Computed values

Within DFT-r2SCAN, Ti4Pd2In5 (P2/m) is found to have a total spin moment of 0.00 μB per formula unit.

Within r2SCAN+rVV10, As3 Sc1 W1 (C2/m, monoclinic) is found to have a total spin moment of 0.00 μB per formula unit.

Within DFT-PBE, molybdenum disilicide (Cccm, orthorhombic) is found to have a total spin moment of 0.00 μB per formula unit.

Within r2SCAN+U, titanium trifluoride (C2/c, monoclinic) is found to have a total spin moment of 1.0 μB per formula unit.

Li1 Si2 Th2 (P4/mbm, tetragonal) was studied in DFT-r2SCAN, where its total spin moment equals 0.00 μB per formula unit.

Within DFT-HSE06, LuOCl (R-3m) is found to have a total spin moment of 0.00 μB per formula unit.

Ba2 Mn1 Mo1 O6 (Fm-3m, cubic) was studied in DFT-HSE06 (remark: other calculations of this phase find no net moment), where its total spin moment equals 4.99 μB per formula unit.

Within r2SCAN+U, Ba3 Co1 O9 Sb2 (P63/mmc, hexagonal) is found to have a total spin moment of 0.00 μB per formula unit.

perovskite Mn2SbFeO6 was studied in PBE+U (remark: other calculations of this phase find no net moment), where its total spin moment equals 5.0 μB per formula unit.

Within r2SCAN+U, CsCr2ZrO8 (P-3m1) is found to have a total spin moment of 1.00 μB per formula unit.

Within r2SCAN+rVV10, Ge3 Li1 N4 (Pbca, orthorhombic) is found to have a total spin moment of 0.00 μB per formula unit.

Co1 Cu2 Ni3 Sn2 (Pm, monoclinic) was studied in DFT-PBE (remark: another spin order may be lower), where its total spin moment equals 0.65 μB per formula unit.

I1 Lu1 S1 (Pmmn, orthorhombic) was studied in r2SCANh, where its total spin moment equals 0.00 μB per formula unit.

Ca1 Hg1 O6 Ti2 (Cmcm, orthorhombic) was studied in r2SCANh, where its total spin moment equals 0.00 μB per formula unit.

Bi1 Co1 Cs1 O4 (P63, hexagonal) was studied in r2SCAN+U, where its total spin moment equals 0.00 μB per formula unit.

Ni2 Si1 Zn1 (Fm-3m, cubic) was studied in DFT-r2SCAN, where its total spin moment equals 0.00 μB per formula unit.

Fe2 Mn1 Sn1 (P4/mmm, tetragonal) was studied in DFT-PBEsol (remark: doubtful), where its total spin moment equals 1.13 μB per formula unit.

Gd3 O6 Ti1 (Cmc21, orthorhombic) was studied in r2SCAN+U (remark: the magnetic order is undecided), where its total spin moment equals 0.00 μB per formula unit.

Within DFT (LDA), Cd1 Co1 O2 (P-4m2, tetragonal) (remark: not the ground state) is found to have a total spin moment of 3.02 μB per formula unit.

monoclinic copper(II) fluoride (P21/c, monoclinic) was studied in r2SCAN+rVV10, where its total spin moment equals 0.00 μB per formula unit.

Within r2SCAN+rVV10, Pb2SnBrF5 (Cm) is found to have a total spin moment of 0.00 μB per formula unit.

Au1 Cd1 Cs1 Te2 (Cmme, orthorhombic) was studied in r2SCAN+rVV10, where its total spin moment equals 0.00 μB per formula unit.

VMn3Se6 (R-3) was studied in DFT-PBEsol (remark: another spin order may be lower), where its total spin moment equals 9.14 μB per formula unit.

Co3 Ge1 (Pm-3m, cubic) was studied in LDA (VWN), where its total spin moment equals 2.94 μB per formula unit.